Sr2RhGa3 in P63/mmc was studied in r2SCAN meta-GGA, where its K_0 equals 58 GPa.